Simulation summary

Formula; Theory; Result
hexagonal Ta₄AlC₃(0001)/rhombohedral Y₆WO₁₂(112̄0); r²SCAN+rVV10; "shortest interatomic distance across the interface 2.00 angstrom; interface dipole potential step ΔV 2.96 eV"
cubic LaNi₂(100)/trigonal Sb₂Te(0001); r²SCAN+rVV10; "shortest interatomic distance across the interface 2.48 angstrom; ΔΦ (LaNi₂ relative to Sb₂Te) -1.55 eV"
η′-Cu₆Sn₅(110)/rhombohedral Ca₂PI(101̄1); r²SCAN+rVV10; "shortest interatomic distance across the interface 2.26 angstrom; interface dipole potential step ΔV 1.15 eV"
TiSi₂(010) [Cmcm]/orthorhombic Zn₂SnO₄(100) [spinel (110)]; r²SCAN+rVV10; "shortest interatomic distance across the interface 1.85 angstrom; interface dipole potential step ΔV -0.34 eV"
cubic ThN(100)/monoclinic SrAl₄O₇(001); r²SCAN+rVV10; shortest interatomic distance across the interface 2.27 angstrom
hexagonal ZrNi₃(101̄0)/tetragonal AgInS₂(110); r²SCAN+rVV10; "shortest interatomic distance across the interface 2.20 angstrom; interface dipole potential step ΔV -0.84 eV"
hexagonal CuS(0001)/trigonal Si₃N₄(101̄0); r²SCAN+rVV10; "shortest interatomic distance across the interface 2.00 angstrom; interface dipole potential step ΔV 0.0708 eV"
fcc Ag(100)/cubic CsF(100); r²SCAN+rVV10; "shortest interatomic distance across the interface 2.94 angstrom; interface dipole potential step ΔV 1.68 eV"
MAX-phase Ti₂AlN(0001)/tetragonal CdAs₂(100); r²SCAN+rVV10; "shortest interatomic distance across the interface 2.46 angstrom; interface dipole potential step ΔV 1.31 eV"
hexagonal Hf₂S(0001)/rock-salt LiF(100); r²SCAN+rVV10; "shortest interatomic distance across the interface 2.16 angstrom; interface dipole potential step ΔV 2.21 eV"
cubic LaSe(100)/tetragonal CdSnAs₂(100); r²SCAN+rVV10; "shortest interatomic distance across the interface 3.01 angstrom; interface dipole potential step ΔV -1.94 eV"
cubic Cu₃TaS₄(100)/cubic Si(100); r²SCAN+rVV10; shortest interatomic distance across the interface 2.35 angstrom
hexagonal Hf(0001)/hexagonal MoSe₂(0001); r²SCAN+rVV10; "shortest interatomic distance across the interface 2.68 angstrom; interface dipole potential step ΔV -0.104 eV"
WC-type MoP(101̄0)/tetragonal PtS(101); r²SCAN+rVV10; "shortest interatomic distance across the interface 2.22 angstrom; interface dipole potential step ΔV 0.307 eV"
rock-salt TbAs(100)/cubic CaO(100); r²SCAN+rVV10; "shortest interatomic distance across the interface 2.24 angstrom; interface dipole potential step ΔV 1.72 eV"
rhombohedral Al₂O₃(011̄2)/trigonal SiO₂(011̄1); r²SCAN+rVV10; shortest interatomic distance across the interface 1.65 angstrom
orthorhombic Si₂N₂O(100)/trirutile Bi₂MgO₆(101); r²SCAN+rVV10; shortest interatomic distance across the interface 1.61 angstrom
SiO₂(100) [P4₁2₁2]/tetragonal RbN₃(112); r²SCAN+rVV10; shortest interatomic distance across the interface 1.76 angstrom
orthorhombic NiSi(001)/orthorhombic Bi₂GeO₅(110); r²SCAN+rVV10; "shortest interatomic distance across the interface 1.66 angstrom; interface dipole potential step ΔV 1.45 eV"
cubic HfB₁₂(110)/cubic CdSe(110); r²SCAN+rVV10; "shortest interatomic distance across the interface 2.06 angstrom; interface dipole potential step ΔV 0.28 eV"
tetragonal CoPt(101)/trigonal CaMg₂Bi₂(0001); r²SCAN+rVV10; "shortest interatomic distance across the interface 2.61 angstrom; interface dipole potential step ΔV 1.75 eV"
Chevrel-phase Mo₃Te₄(011̄2)/cubic PbS(110); r²SCAN+rVV10; "shortest interatomic distance across the interface 2.66 angstrom; interface dipole potential step ΔV 0.83 eV"
rhombohedral LiPb(101̄1)/orthorhombic YCuS₂(100); r²SCAN+rVV10; "shortest interatomic distance across the interface 2.28 angstrom; interface dipole potential step ΔV -0.98 eV"
C49 ZrSi₂(010)/rhombohedral GeTe(112̄0); r²SCAN+rVV10; "shortest interatomic distance across the interface 2.44 angstrom; interface dipole potential step ΔV -1.04 eV"
hexagonal TaB₂(101̄2)/cubic MnO(100); r²SCAN+rVV10; "shortest interatomic distance across the interface 2.05 angstrom; interface dipole potential step ΔV 0.91 eV"
hexagonal Re(0001)/β-PbF₂(111); r²SCAN+rVV10; "shortest interatomic distance across the interface 2.27 angstrom; interface dipole potential step ΔV 1.05 eV"
tetragonal HfSiS(001)/M'-GdTaO₄(111̄); r²SCAN+rVV10; "shortest interatomic distance across the interface 2.32 angstrom; interface dipole potential step ΔV 0.14 eV"
cubic TbHg(110)/C-type Pr₂O₃(110); r²SCAN+rVV10; "shortest interatomic distance across the interface 2.12 angstrom; interface dipole potential step ΔV 2.58 eV"
tetragonal TaTe₄(110)/cubic Mg₂Sn(110); r²SCAN+rVV10; "shortest interatomic distance across the interface 2.79 angstrom; interface dipole potential step ΔV -0.21 eV"
β-Mo₂N(100)/cubic ZnS(110); r²SCAN+rVV10; "shortest interatomic distance across the interface 2.35 angstrom; interface dipole potential step ΔV -0.530 eV"
P6/mmm HfB2(10-11) on R-3 MgTiO3(0001); r²SCAN+rVV10; "shortest interatomic distance across the interface 2.25 angstrom; interface dipole potential step ΔV 1.18 eV"
orthorhombic YGe₃(001)/cubic SrF₂(111); r²SCAN+rVV10; "shortest interatomic distance across the interface 2.21 angstrom; interface dipole potential step ΔV 0.68 eV"